Simulation summary

Formula	Symmetry	Functional	Remark	Result
Cr3GaC (chromium gallium carbide)	Cmcm, #63	r²SCAN	-	total magnetic moment 0.00 μB per formula unit
CuNi2S4	Cmmm	r²SCAN	-	magnetic moment 0.00 μB per formula unit
V4IrPtB4 (vanadium iridium platinum boride)	Immm, #71	r²SCAN	-	total magnetic moment per formula unit 0.00 μB
ZnCrSi4O10	P4/ncc	PBEsol	other calculations of this phase find no net moment	M_tot 4.0 μB per formula unit
PSe2Ta2	P-3m1, #164	optB86b-vdW	-	net magnetic moment 0.00 μB per formula unit
Sc3RuC4	Immm	PBE	-	magnetic moment per formula unit 0.00 μB
L10 NiPd	P4/mmm, #123	PBEsol	-	total magnetic moment per formula unit 1.08 μB
KNiH3 (potassium nickel hydride)	Pm-3m, #221	r²SCAN	-	total spin moment per formula unit 0.00 μB
Re-Cu-Al compound Re8CuAl5	P4/mmm, #123	r²SCAN	-	magnetic moment per formula unit 0.00 μB
BaHgO2	C2/m	r2SCANh	-	magnetic moment 0.00 μB/formula unit
V3Se4 (vanadium selenide)	C2/m, #12	HSE06	not the ground state	total magnetization per formula unit 2.01 Bohr magnetons
Cl2InP2V	Pm, #6	rev-vdW-DF2	another spin order may be lower	total magnetic moment per formula unit 2.00 μB